With PET-MAD-S 1.6 (machine-learned potential), we obtain for NiPtSi2 (space group P4mm) a volume of the conventional unit cell of 52.39 Å³, a number of formula units Z of 1 and a volume per atom of 13.10 Å³.
With r2SCAN+rVV10, we obtain for AlNb4Te8 (space group R3m) a unit cell volume (hexagonal axes) of 1057 Å³, a number of formula units Z of 3 and a volume per atom of 27.10 Å³.
Calculations on AsSbU (space group P4/nmm) with DFT (r2SCAN) yield a cell volume V of 149.1 Å³, a number of atoms in the cell of 6 and a volume per atom of 24.85 Å³.
With PET-OMAD-S (machine-learned potential), we obtain for BaBiBrSr (space group R-3m) a conventional cell volume (hexagonal axes) of 982.5 Å³ and a number of formula units Z of 6.
Calculations on B2Nb2Ru5Y (space group Cmmm) with DFT (r2SCAN) yield a volume of the conventional unit cell of 555.2 Å³ and a number of atoms in the cell of 40.
With DFT (r2SCAN), we obtain for LiZr3Co8 (space group R3m) a conventional cell volume (hexagonal axes) of 484.9 Å³ and a number of atoms in the cell of 36.
With DFT (PBEsol), we obtain for Ag3AlNi3Ru (space group R3m) a unit cell volume (hexagonal axes) of 325.2 Å³ and a number of atoms in the cell of 24.
With DFT (r2SCAN), we obtain for HfLuNbO6 (space group P-31c) a unit cell volume of 229.9 Å³, a number of formula units Z of 2 and a volume per atom of 12.77 Å³.
With DFT (r2SCAN), we obtain for AgPd (space group Pmmn) a cell volume (Z = 2) of 63.97 Å³ and a volume per atom of 15.99 Å³.
With hybrid DFT (HSE06), we obtain for Y2S2Te (space group Immm) a cell volume V of 301.8 Å³ and a number of formula units Z of 2.
Calculations on AlSb (space group F-43m) with r2SCAN+rVV10, at 300 K with vibrations yield a conventional cell volume of 234.9 Å³ and a number of atoms in the cell of 8.
Calculations on In4Se3S2 (space group C2/m) with DFT (LDA) yield a unit cell volume (Z = 2) of 425.4 Å³.
Calculations on AuCrS2 (space group R-3m) with DFT (r2SCAN) yield a unit cell volume (hexagonal axes, Z = 3) of 231.1 Å³.
Calculations on Au2BiCa2Pd5 (space group P4/mbm) with DFT (r2SCAN) yield a unit cell volume of 388.0 Å³ and a number of formula units Z of 2.
Calculations on lutetium sulfide (Lu2S3) (space group Pnma) with r2SCAN+D3(BJ) yield a volume of the conventional unit cell (Z = 4) of 401.2 Å³.
Calculations on Al7As14Ga8Ge2Si (space group Cm) with DFT (r2SCAN) yield a volume of the conventional unit cell (Z = 2) of 1460 Å³ and a volume per atom of 22.81 Å³.
Calculations on aluminum nitride (AlN) with DFT (LDA) yield a cell volume V (4 atoms) of 41.09 Å³.
With DFT (LDA), we obtain for zirconium disilicide (ZrSi2) (space group Cmcm) a unit cell volume (Z = 4) of 192.1 Å³ and a volume per atom of 16.01 Å³.
Calculations on Np2Se5 (space group P4_2/nmc) with DFT (r2SCAN) yield a unit cell volume of 329.1 Å³ and a number of atoms in the cell of 14.
Calculations on Y6Pd2In (space group Immm) with DFT (r2SCAN) yield a unit-cell volume of 975.6 Å³ and a number of formula units Z of 4.
Calculations on LaYV2O8 (space group I-4m2) with hybrid DFT (HSE06) yield a volume of the unit cell of 340.3 Å³, a number of formula units Z of 2 and a volume per atom of 14.18 Å³.
With DFT (PBEsol), we obtain for CaGaIrSi (space group R3m) a cell volume V (hexagonal axes) of 231.0 Å³ and a number of atoms in the cell of 12.
Calculations on MoNbSi (space group P-62m) with DFT (r2SCAN) yield a volume of the conventional unit cell (9 atoms) of 138.3 Å³.
With HISS, we obtain for LiFe2IO6 (space group R3) a unit-cell volume (hexagonal axes, Z = 3) of 341.8 Å³ and a volume per atom of 11.39 Å³.